- Au₃NbTe₄ (space group P4̄3m, No. 215), Co incorporated on the Nb sublattice: r2SCAN+rVV10 with HSE06 band edges number of singly occupied orbitals in the -1 charge state 5, number of singly occupied orbitals in the -3 charge state 3
- w-BN, carriers: holes: a model fitted to full electron-phonon transport (PBEsol, on bands fitted to HSE06's, with spin-orbit coupling) maximum p-type power factor (direction-averaged, from a model fitted to full matrix elements) 130 μW/(cm K²)